DFT results

* AlSbSiS in P3m1: rev-vdW-DF2 Voigt–Reuss–Hill shear modulus 17.15 GPa, Young's modulus (Voigt–Reuss–Hill average) 43.05 GPa, C11 99.46 GPa, C12 23.31 GPa, C13 12.40 GPa
* Nb5CoZn4 in P4/mmm: DFT (PBEsol) E_form -0.1 eV/atom